DFT results

When InGa3P3Sb [#6] is calculated with r2SCAN meta-GGA, the min. optical phonon freq. at Γ (imag. as negative) is 49.17 cm⁻¹.

We ran HSE06 hybrid DFT on HgMgSe2 [#26] (+2.4% (001) biaxial strain) (remark: without LO-TO splitting) and found that its maximum zone-center phonon frequency (no LO-TO splitting) is 266 cm⁻¹.

We ran r2SCAN meta-GGA on Pt3Bi2Te2 [#12] and found that its density of states at the Fermi level with spin-orbit coupling is 0.54 per eV per atom.

When CaLaGa3OS6 [#4] is calculated with r2SCAN with spin–orbit coupling, the VB spin splitting is 0.00 meV, the valence-band spin-splitting constant is 0.06 eV Å and the SOC-induced conduction-band spin splitting is 0.00 meV.

When CsBi2F7 [Cmmm] (at 7.5 GPa) is calculated with r2SCAN+D3(BJ)-ATM, the volume per atom is 17.4 Å^3/atom.

When 2H-WSe2 (sheared by +2.4% between the [11-20] and [1-100] axes) is calculated with DFT-LDA, the computed Eg^dir is 1.575 eV. Measurements on unstrained WSe2 (2H, P63/mmc) find a smallest direct gap of 1.71 eV (77 K, A exciton transition energy, exciton binding not added).

When Sc3GaS2 [Immm] is calculated with r2SCAN meta-GGA, the maximum ρλ over the transport axes is 39.1 ×10⁻¹⁶ Ω m².

We ran r2SCAN+rVV10 on Tl2Bi8S13 [#12] and found that its E_hull is 3 meV per atom, its E_coh per atom is 3.30 eV/atom, its crystallographic density Dx is 6.75 g/cc and its DFT+SOC formation energy is -0.342 eV/atom.

When Cs2LiNbSe4 [#70] is calculated with DD-r2SCANH with spin-orbit coupling, the computed band gap is 3.60 eV.

We ran r2SCAN meta-GGA on TiCo5 [#65] and found that its crystallographic density Dx is 8.31 g/cc, its E_coh per atom is 4.82 eV/atom and its electronic density of states at the Fermi level N(EF) is 0.64 per eV per atom.

We ran r2SCAN meta-GGA on VRu [Pmma] and found that its bulk modulus B0 is 262 GPa.

When KMgIrCl6 [#163] is calculated with r2SCAN with spin–orbit coupling, the VB spin splitting is 0.00 meV, the valence-band spin-splitting constant is 0.00 eV Å, the SOC-induced conduction-band spin splitting is 0.00 meV and the spin-splitting parameter α of the conduction band is 0.00 eV Å.

When Li2CdPuCl8 [P2/m] is calculated with r2SCAN+rVV10, the effective electron mass m*e (∥ [101]) is 2.0 m_0.

We ran DFT (PBEsol) on Ta6V2CrCo3 [#71] and found that its bulk modulus B0 is 227 GPa.

We ran r2SCAN meta-GGA on Pt4AuSe8 [F-43m] and found that its Pt–Se nearest-neighbor distance is 2.51 Å and its Au–Se nearest-neighbor distance is 2.56 Å.

We ran r2SCAN+U+rVV10 shifted to the HSE06 gap on V6O5F19 [P1] and found that its n(589 nm) at 38° from the a axis is 1.84, its RI at 589 nm (4° from the c axis) is 1.88 and its refractive index at 589 nm in a direction 39° from the b axis is 1.93.

We ran r2SCAN+rVV10 on Nb2MoO7 [#14] and found that its crystallographic density Dx is 5.57 g/cc, its decomposition energy (negative if stable) is 11 meV per atom, its E_coh per atom is 6.64 eV/atom and its electronic density of states at the Fermi level N(EF) is 0.07 per eV per atom.

When TlSbF6 [#12] (-1% (001) biaxial strain) is calculated with HSE06+BSE, the Eb (lowest direct exciton) is 2.417 eV, the EX (lowest bright state) is 3.577 eV and the BSE refractive index at 589 nm is 1.726.

When a film of LiOH(001) on Ge(100) is calculated with r2SCAN+rVV10 with HSE06 band edges, the valence band discontinuity ΔEv (positive if higher in the film) is -2.11 eV and the conduction band discontinuity ΔEc (positive if higher in the film) is 3.41 eV.

We ran r2SCAN meta-GGA on TiW3 [#123] and found that its Ti 3d contribution to N(EF) in states per eV per Ti atom is 0.92 and its W 5d contribution to N(EF) in states per eV per W atom is 0.65.

We ran HSE06 hybrid DFT on RbZnI3 [#36] and found that its formation enthalpy is -1.19 eV/atom.

We ran r2SCAN+U on KLi3Fe(C2O4)3 [#15] and found that its square root of the per-axis mean-square displacement (MSD) of K at 0 K is 0.082 Å, its square root of the per-axis mean-square displacement (MSD) of Li at 0 K is 0.089 Å, its square root of the per-axis mean-square displacement (MSD) of Fe at 0 K is 0.048 Å, its square root of the per-axis mean-square displacement (MSD) of C at 0 K is 0.061 Å and its square root of the per-axis mean-square displacement (MSD) of O at 0 K is 0.070 Å.

When a (1 0 0) slab of TlCu3Al4O12 [#204] is calculated with r2SCAN meta-GGA, the E_surf is 2.05 J/m^2.

When electrons in B8O [Cm] is calculated with HSE06 with spin–orbit coupling, the thermoelectric power (TEP) at 300 K with doping of 1e+18 per cubic centimetre is -590 μV K⁻¹, the thermoelectric power (TEP) at 300 K with doping of 1e+19 per cubic centimetre is -393 μV K⁻¹, the thermoelectric power (TEP) at 300 K with doping of 1e+20 per cubic centimetre is -206 μV K⁻¹ and the thermoelectric power (TEP) at 300 K with doping of 1e+21 per cubic centimetre is -73 μV K⁻¹.

When Cu2HgTiSe4 [#121] is calculated with DFT (PBEsol), the min. optical phonon freq. at Γ (imag. as negative) is 33.45 cm⁻¹.

When Mg3InN3 [#10] is calculated with r2SCAN meta-GGA, the formation enthalpy is -0.63 eV/atom.

When Zn10GeSi8As16Te4 [#82] is calculated with r2SCANh, the net magnetization is 0.00 μB per atom.

We ran r2SCAN meta-GGA on Hf3TiO8 [#2] (calculated at 600 K) and found that its lattice thermal conductivity is 2.7 W/m·K, its lattice thermal conductivity κ_pure of isotopically pure material is 2.7 W/m·K, its lattice thermal conductivity at a crystallite size of 100 nm is 2.5 W/m·K, its lattice thermal diffusivity is 0.79 mm²/s, its CV/V is 3.43 MJ/(m³ K) and its heat-capacity-weighted anharmonic linewidth-to-frequency ratio in percent is 5.1.

When a (0 0 1) slab of Mg2TeS [#122] (terminated by half a layer of Mg, with TeS beneath, from the bulk band edges) is calculated with HSE06 hybrid DFT, the surface ionisation energy is 6.74 eV.

When Ta8Pd [#139] is calculated with HSE06 hybrid DFT (remark: doubtful: it includes the strain energy of another functional's geometry), the formation enthalpy is -0.13 eV/atom.

When CaMg3H4N4 [#3] is calculated with HSE06 hybrid DFT, the average bond length from Mg to its 4 closest atoms is 2.169 Å and the average bond length from Ca to its 4 closest atoms is 2.320 Å.

We ran r2SCAN meta-GGA on CrV3S6 [P6322] and found that its EFG tensor eigenvalue Vzz for Cr is -1.97 ×10²¹ V/m², its asymmetry parameter of the electric field gradient at Cr is 0.00, its magnitude of the Cr quadrupole coupling constant is 7.16 MHz, its highest Cr NQR frequency is 3.58 MHz, its EFG tensor eigenvalue Vzz for S is 2.94 ×10²¹ V/m² and its asymmetry parameter of the electric field gradient at S is 0.50.